Computed values

YScMg (#107) by r2SCAN meta-GGA → ρλ product along the least favorable axis 23.6 ×10⁻¹⁶ Ω m², charge-current spin polarization Pj -13 %